Computed values

ScNiCu [Cmcm, orthorhombic], (021) surface, spin polarization neglected by r2SCAN -> surface energy 1.7 J/m²